Computed values

Compound  Theory  Remark  Mean Born charge (Ge) [e]  Mean Born charge (O) [e]  Mean Born charge (Zn) [e]
amorphous Zn72Ge28 oxide  r2SCAN+rVV10  a learned potential made the glass  3.28  -1.91  2.12